DFT results

B3Co10Ge [Fm-3m, No. 225] was studied in r²SCAN, where its volume per atom equals 9.8 Å³/atom. Within HSE06, Mg3(BO3)(CO3)(OH) [C2, No. 5] is found to have a volume per atom of 9.4 Å³/atom.